{"formula": "MgMnO8W2", "sg": "P-1, no. 2", "case": "2 + 2 superlattice", "xc": "r2SCAN+rVV10", "remark": "not the ground state", "net spin moment [μB/atom]": 0.42}
{"formula": "CrMoV2", "sg": "Fm-3m, no. 225", "xc": "r²SCAN", "cell parameter a [angstrom]": 5.962, "ρ [g/cm³]": 7.831, "average nearest-neighbor distance [angstrom]": 2.581, "minimum distance from V to its nearest neighbors [angstrom]": 2.581, "d_max from V to its first coordination shell [angstrom]": 2.582}
{"formula": "film of largely disordered AuCa on Al2O3, with 2 O/nm² at the interface", "xc": "r2SCAN with HSE06 band edges", "remark": "a learned potential made the glass; doubtful", "p-type Schottky barrier height [eV]": 4.931}
{"formula": "BC3Hf4", "sg": "Pm-3m, no. 221", "case": "B-site F (FB), 1 in 4", "xc": "SevenNet-0 (machine-learned potential)", "substitutional energy [eV]": -3.54}
{"formula": "Br2Sc2Se", "sg": "R-3m, no. 166", "xc": "r2SCAN+rVV10", "luminous transmittance of a 10 nm thick film [%]": 63, "width of the hyperbolic frequency range [eV]": 0.92, "average interband ε₂ between 800 and 2500 nm": 4.0}
{"formula": "NPdTe", "sg": "P21/c, no. 14", "xc": "r2SCAN+rVV10", "real dielectric function ε1(633 nm)": -6.3, "absorptive part ε2 of the complex permittivity for 633 nm light": 10}
{"formula": "UZr5C6", "sg": "C2/m", "xc": "r²SCAN", "net spin moment [μB/atom]": 0.00}
{"formula": "PdSi64", "sg": "R-3m", "xc": "r²SCAN", "mean Pd Bader volume [Å3]": 18.7, "mean Si Bader volume [Å3]": 20.1}
{"formula": "ordered Ta0.25Nb0.75", "sg": "Cmcm, no. 63", "xc": "MACE-MPA-0 (machine-learned potential)", "min. optical phonon freq. at Γ (imag. as negative) [cm^-1]": 90.49}
{"formula": "cubic antiperovskite Ba3NSb", "case": "(211) slab", "xc": "r²SCAN", "surface energy per unit area [J/m²]": 0.50}
{"formula": "Ag3Ge5P6", "sg": "I-43m", "case": "at 300 K", "xc": "r²SCAN", "monoisotopic lattice thermal conductivity [W/m·K]": 0.80, "constant-volume heat capacity [MJ/(m³ K)]": 1.88, "heat-capacity-weighted anharmonic phonon linewidth as a percentage of frequency": 5.5, "cubic force at classical thermal amplitudes (% of harmonic)": 17}
{"formula": "CaCd2Cs2Te4", "sg": "C2/m, no. 12", "xc": "BEEF-vdW", "E_f [eV atom⁻¹]": -1.01}
{"formula": "V5MnRu4", "sg": "P4/mmm", "xc": "r²SCAN", "Weiss constant θ [K]": -2400, "magnon energy bandwidth [meV]": 733}
{"formula": "B7MnSc3", "sg": "Cmcm, no. 63", "xc": "r²SCAN", "modulus of elasticity in shear [GPa]": 193, "modulus of elasticity [GPa]": 435, "Poisson ratio": 0.13, "ρ [g/cm³]": 4.09, "bulk modulus B [GPa]": 195, "universal anisotropy index A^U": 0.08}
{"formula": "Zn4SSeTe2", "sg": "Cm", "case": "-1.5% uniaxial strain along [010]", "xc": "HSE06", "d_max from Te to its first coordination shell [angstrom]": 2.663, "mean strain normal to the load axis [%]": 0.407}
{"formula": "Pd7Se2(10-1)/CsPbF3(100) stack", "xc": "r2SCAN+rVV10 with HSE06 band edges", "remark": "this method failed a lab check: a barrier's change between two metals on one substrate", "p-type Schottky barrier height [eV]": 0.68}